At the r2SCAN+U+rVV10 level, orthorhombic TiBr$_2$F (Immm) shows an energy above hull of 0.0 meV/atom and a density of 4.06 g/cm³.